Computed values

## Zr2Zn [I4/mcm]
DFT (r2SCAN) results
number of electrons per f.u. not assigned to any atom: 0.09

## Sr₆Au₃Zn [P2₁/m, No. 11]
DFT (r2SCAN) results
Sr 4d PDOS at EF (states/eV/Sr atom): 0.69
Au 5d PDOS at EF (states/eV/Au atom): 0.033
Zn 3d PDOS at EF (states/eV/Zn atom): 0.005

## Sc3Ga [Immm]
DFT (r2SCAN) results
reflectivity at 450 nm: 49 %
reflectivity at 550 nm: 52 %
reflectivity at 633 nm: 52 %
reflectivity at 650 nm: 52 %

## P4̄3m Cu₃TaTe₄(110) contacted by P6̄m2 WC(101̄0)
r2SCAN+rVV10 with HSE06 band edges results
remark: this method failed a lab check: a barrier's change between two metals on one substrate
barrier height ΦBn: 1.11 eV
barrier height ΦBp: 0.52 eV

## srebrodolskite (dicalcium ferrite)
r2SCAN+U results
phonon cut-off frequency ν_max: 737 cm-1
phonon band center: 327 cm-1
equivalent Debye temperature for the first phonon frequency moment: 628 K
largest gap in the vibrational density of states (VDOS): 0 cm-1
vibrational zero-point energy: 60.9 meV per atom
cv at 298 K: 0.659 J/(g K)

## Li₂PbCuF₈ [Cmmm, No. 65]
hybrid DFT (HSE06) results
theoretical E_gap: 3.54 eV

## K₂BaUTe₄ [P2/m, No. 10]
r2SCAN+rVV10 shifted to the HSE06 gap results
theoretical onset energy in excess of the band gap Eg: 0.71 eV
direct optical absorption onset E_onset at 10 μm⁻¹: 2.70 eV
α_dir(589 nm): 0.41 per μm
limiting efficiency of a 0.5-micrometre-thick solar cell based on the direct absorption spectrum: 11.7 %

## trigonal barium disilicide, -1.5% (112̄0) biaxial strain
DFT (r2SCAN) results
D(E) averaged from about 0.2 eV below to about 0.2 eV above EF: 0.305 states/eV per atom
isotropically averaged Drude plasma energy: 3.652 eV
energy relative to the unstrained structure: 4.249 meV per atom
direction-averaged in-plane stress σip (positive for tension): -1.754 GPa

## InAlAs (31.25% In)/AlGaAs (31.25% Al) heterojunction on AlAs(001)
HSE06+SOC results
conduction band discontinuity ΔEc (positive if higher in the second layer): 0.010 eV
valence band discontinuity ΔEv (positive if higher in the first layer): -0.095 eV
theoretical bandgap of the first layer: 1.776 eV
theoretical bandgap of the second layer: 1.691 eV

## BaPtSi₄ [C2/m, No. 12]
DFT (r2SCAN) results
optical dielectric constant (real part, 633 nm): 6.4
imaginary part of the dielectric function at 633 nm: 23

## ScNi6As4 [P-6m2]
DFT (r2SCAN) results
ε″ (interband, 3 eV): 13
ε″ (interband, 5 eV): 10

## Mo₂Si₂Te₇ [P312, No. 149]
r2SCAN+D4 results
volume per atom: 31.1 Å³ per atom

## Hf₃Nb₃Sn₂ [R32, No. 155]
DFT (r2SCAN) results
σ_abs/V for a small spherical nanoparticle in water at λ = 400–700 nm: 15 μm²/μm³
σ_abs/V for a small spherical nanoparticle in water at λ = 700–1350 nm: 5.6 μm²/μm³

## VNi₉Sn₂ [P4/mmm, No. 123]
DFT (r2SCAN) results
EFG tensor eigenvalue Vzz for V: 1.05 ×10²¹ V/m²
asymmetry parameter η of the V EFG tensor: 0.00
modulus of the vanadium nuclear quadrupole coupling e²Qq/h: 1.32 MHz
position of the highest-frequency peak in the vanadium NQR spectrum: 0.283 MHz
EFG tensor eigenvalue Vzz for Sn: 1.19 ×10²¹ V/m²
asymmetry parameter η of the Sn EFG tensor: 0.00

## lithium hexafluoroaurate (LiAuF₆) [R3̄, No. 148]
DFT (r2SCAN) results
ε∞: 2.77
ionic dielectric constant ε_ion: 2.48
optical refractive index: 1.66
optical anisotropy Δn: 0.019
below-bandgap Fresnel reflectance: 0.062
electronic polarizability: 8.58 Å³ per formula unit

## ZrNi₄P₂ [P4₂/mnm, No. 136]
DFT (r2SCAN) results
imaginary part of the dielectric function at 633 nm: 12

## Fr₃La(AsO₄)₂ [P3̄m1, No. 164]
DFT (r2SCAN) results
EFG tensor eigenvalue Vzz for La: 7.20 ×10²¹ V/m²
asymmetry parameter η of the La EFG tensor: 0.00
modulus of the lanthanum nuclear quadrupole coupling e²Qq/h: 35.9 MHz
position of the highest-frequency peak in the lanthanum NQR spectrum: 7.69 MHz
EFG tensor eigenvalue Vzz for As: -5.26 ×10²¹ V/m²
asymmetry parameter η of the As EFG tensor: 0.00

## Sc2AgIn [Fm-3m]
DFT (r2SCAN) results
elastic stiffness C11: 113 GPa
elastic stiffness C12: 65.5 GPa
elastic stiffness C44: 56.3 GPa

## R3̄m Sb(0001) on F4̄3m SiGe(110)
r2SCAN+rVV10 results
smallest cross-interface atomic separation: 2.61 angstrom
interfacial dipole energy: -0.38 eV

## Mg₂B [P3̄m1, No. 164], (112̄0)-oriented surface, 9.4 Å thick film
DFT (r2SCAN) results
E_vac − EF: 3.83 eV

## AgBIF₄ [C2/m, No. 12]
r2SCAN+rVV10 results
volume per atom: 16.2 Å³ per atom

## chalcopyrite InGaSb₂
r2SCAN+rVV10 results
axial strain εa (%) at a volume strain of 1%: 0.33
axial strain εc (%) at a volume strain of 1%: 0.33

## HfAgAuZn [F4̄3m, No. 216]
DFT (r2SCAN) results
per-atom electron population of the occupied Hf(5d) states: 3.6
mean energy of the filled hafnium 5d states measured from the Fermi level: -2.42 eV
per-atom electron population of the occupied Ag(4d) states: 9.8
mean energy of the filled silver 4d states measured from the Fermi level: -4.96 eV
per-atom electron population of the occupied Au(5d) states: 9.5
mean energy of the filled gold 5d states measured from the Fermi level: -5.27 eV

## K3Bi3MnSe8 [R-3m]
r2SCAN+rVV10 results
magnetic moment per atom: 0.00 μB/atom